DFT results

Crystal	Theory	Remark	Valence-band offset (film minus the substrate) [eV]	Conduction-band offset (film minus the substrate) [eV]
cubic MgTe$_{2}$ (100) deposited on cubic RbCl (100)	r2SCAN+rVV10 with HSE06 band edges	-	2.59	-1.96
F-43m CuI(110) on F-43m InAs(110)	HSE06	not checked against measurements	-0.09	2.16